* BiIn2SbTe6 (Cm): r2SCAN+D3(BJ) cell volume 654.5 Å³, number of formula units Z 2, volume per atom 32.73 Å³
* Rb3BAs2 (C2/c): r2SCAN cell volume 837.1 Å³, number of atoms in the cell 24